## MgAg4Ga4 [No. 12]
DFT-r2SCAN results
ρλ along the worst axis: 12.0 ×10⁻¹⁶ Ω m²

## TiMn5Co6 [Immm]
DFT-r2SCAN results
ρλ along the worst axis: 17.8 ×10⁻¹⁶ Ω m²
transport spin polarisation: 46 %